First-principles data

[r2SCAN+U] CrSnMoO6 in P42nm, #102: conventional cell volume (18 atoms) = 199.6 Å³
[DFT-LDA] CdTe: cell volume (Z = 4) = 264.9 Å³, volume per atom = 33.11 Å³
[GGA-PBE] Pb2SnNb3O9 in P-3m1: conventional cell volume = 204.4 Å³, number of formula units Z = 1
[r²SCAN] Ag3Cu2NiBi2 in R3m, #160: volume of the conventional unit cell (hexagonal axes, 24 atoms) = 431.8 Å³, volume per atom = 17.99 Å³